According to MACE-MPA-0 (machine-learned potential), B2 FeRh has a cell volume V of 27.45 Å³ and a number of atoms in the cell of 2.